DFT results

| compound | symmetry | case | method | band gap of the HSE06 run from which G0W0 starts [eV] |
|---|---|---|---|---|
| Mo2CuF8 | P2/m | start: HSE06 | DFT (HSE06) | 1.99 |